| formula | symmetry | method | conventional cell volume [Å³] | number of formula units Z |
|---|---|---|---|---|
| K2PbIn2O6 | Cmcm | r²SCAN | 707.5 | 4 |